DFT results

Formula, Space group, Functional, Remark, "Energy of mixing ΔE_mix (reference states: ZrPdAg and ZrPdLi, both in space group I4mm) [meV/atom]"
Zr₄Pd₄LiAg₃, Imm2, DFT (PBEsol), doubtful: the cell and its end members may not have kept one structure, -9.503